Calculated properties

Mg4CoCu3 (space group P4/mmm) was studied in HSE06 hybrid DFT (remark: another spin order may be lower), where its magnetic moment equals 1.76 μB per formula unit.

RhCo3Ag (space group R3m) was studied in BEEF-vdW (remark: another spin order may be lower), where its magnetic moment equals 5.96 μB/formula unit.

Ru3Co (space group #44) was studied in WC, where its total magnetic moment equals 0.42 μB per formula unit.

Within r2SCAN meta-GGA, Sc4GaBiO (space group #63) is found to have a total spin moment per formula unit of 1.49 μB.

Within r2SCAN+rVV10, InBS3 (space group #167) is found to have a net magnetic moment of 0.00 μB per formula unit.

Co5PdMn2 (space group R3m) was studied in r2SCAN meta-GGA (remark: another spin order may be lower), where its magnetic moment per formula unit equals 16.76 μB.

K2Ta3Se6 (space group #189) was studied in r2SCAN meta-GGA, where its total spin moment per formula unit equals 0.00 μB.

Within r2SCAN meta-GGA, SmNiZn2 (space group #63) (remark: 4f moments left out) is found to have a total magnetic moment of 0.00 μB per formula unit.

lithium phosphate (space group #186) was studied in r2SCAN meta-GGA, where its total magnetic moment equals 0.00 μB per formula unit.

FeGa (space group #123) was studied in r2SCAN meta-GGA, where its total magnetic moment per formula unit equals 0.00 μB.

RbYP2O6 (space group #163) was studied in r2SCAN meta-GGA, where its total magnetic moment per formula unit equals 0.00 μB.

Ir3NiO6 (space group #65) was studied in r2SCAN meta-GGA (remark: another spin order may be lower), where its net moment equals 2.0 μB/formula unit.

Within r2SCANh, TlLaMo2O8 (space group #82) is found to have a total spin moment of 0.00 μB per formula unit.

Cu4HfTe4 (space group #215) was studied in r2SCAN meta-GGA, where its magnetic moment equals 0.00 μB per formula unit.

Within r2SCAN+U, RbCrO2 (space group P63/mmc) (remark: the magnetic order is undecided) is found to have a total spin moment of 0.00 μB/formula unit.

MnNiAs (space group F-43m) was studied in GGA-PBE, where its net magnetic moment equals 4.00 μB per formula unit.